DFT results

We ran r²SCAN on Ta₂NbV₃Mn₆ [Cmmm] (+3% (010) biaxial strain) and found that its maximum first-shell bond length around vanadium is 2.588 Å and its εzz (z normal to the (010) plane) is -2.734 %.